Calculated properties

Within PBEsol+DMFT, ordered W0.8Mo0.2Si2 in C2/m is found to have a maximum PM-phase persistent d-shell moment of 0.000 μ_B, a maximum short-time (τ = 0) d-shell moment of 1.664 μ_B and an effective mass enhancement of 1.009.

Within PBEsol+DMFT, TiHfGe2O8 in I-4 ((001)-plane biaxial strain: -0.8%) is found to have a maximum PM-phase persistent d-shell moment of 0.000 μ_B and a maximum short-time (τ = 0) d-shell moment of 1.151 μ_B.

Within PBEsol+DMFT, AgRh6Cr in P4/mmm is found to have a maximum PM-phase persistent d-shell moment of 0.842 μ_B, a maximum short-time (τ = 0) d-shell moment of 2.272 μ_B and an effective mass enhancement of 1.363.

Al3Au8CoTi4 in P4/mmm (P = 8 GPa) was studied in PBEsol+DMFT, where its maximum PM-phase persistent d-shell moment equals 1.670 μ_B and its maximum short-time (τ = 0) d-shell moment equals 1.883 μ_B.